Ti<sub>3</sub>O<sub>5</sub>(SO<sub>3</sub>) (P1, no. 1) by r2SCAN+U -> electron density-of-states effective mass 3.3 mₑ, effective DOS N<sub>c</sub> (T = 300 K) 1.5e+20 per cm³, energy of the next conduction band above the lowest one 0.19 eV, effective hole mass 8.9 mₑ, density of states effective mass of holes 11 mₑ, valence-band effective DOS at room temperature 9.5e+20 per cm³
Zr<sub>6</sub>SnBi (Amm2, no. 38) by r²SCAN -> PDOS(E<sub>F</sub>) of zirconium 4d orbitals per eV per atom of Zr 0.76, PDOS(E<sub>F</sub>) of tin 5s orbitals per eV per atom of Sn 0.011, PDOS(E<sub>F</sub>) of tin 5p orbitals per eV per atom of Sn 0.19, PDOS(E<sub>F</sub>) of bismuth 6s orbitals per eV per atom of Bi 0.010, PDOS(E<sub>F</sub>) of bismuth 6p orbitals per eV per atom of Bi 0.13
TiPdPb (F-43m, no. 216) by r²SCAN -> K<sub>0</sub> 119 GPa
Ti<sub>5</sub>Te (P-62m, no. 189) by r²SCAN -> enthalpy of formation -0.14 eV/atom